Simulation summary

At the r2SCAN with HSE06 band edges level, Mg on Ga's site in Mg2GaPN4 [Pmn21] (in the growth that favours it most) (remark: further charges may be stable) shows a formation energy E_f of the defect with charge 0 for a Fermi level at the top of the valence band of 1.18 eV and a formation energy E_f of the defect with charge -1 for a Fermi level at the top of the valence band of 2.04 eV. According to PET-OMat-S (machine-learned potential), BeCd₃S₄ [P4̄3m, #215] has a volume of 22.7 A^3/atom. According to r²SCAN, kotoite-type Mg₃(BO₃)₂ has a crystallographic density Dx of 3.10 g/cm3, a formation energy ΔEcp relative to the most competing phases of -11 meV per atom and a cohesive energy of 6.03 eV/atom. Measurements on it find a density of 3.04 g/cm³ (kotoite). At the r²SCAN level, Sc2FeCu [P4/mmm] shows a crystallographic density Dx of 5.17 g/cm3. At the r2SCAN+rVV10 level, C13H10CdFNO5 [P-1] shows a distance to the convex hull of 209 meV per atom, a cohesive energy of 5.13 eV/atom and a crystallographic density Dx of 2.06 g/cm3. At the r²SCAN level, sainfeldite (Ca₅(HAsO₄)₂(AsO₄)₂·4H₂O) shows a number of 2p electrons per oxygen atom in filled states of 5.1 and a barycentre of the filled part of the O 2p band referenced to the valence band edge Ev of -2.17 eV. At the HSE06 level, BiAs₃O₆ [P2₁3, #198] shows a ΔHf of -1.13 eV/atom. At the PBEsol+SOC level, Fe₂Bi₂O₇ [C2/m, #12] shows a net magnetization of 0.54 μB/atom.